Calculated properties

Q: What does r²SCAN give for Ba2IrCuS5O [Cm] (remark: doubtful: it includes the strain energy of another functional's geometry)?
A: The energy of mixing from Ba2IrCuO6 and Ba2IrCuS6 in the I4/m structure is 84.87 meV/atom.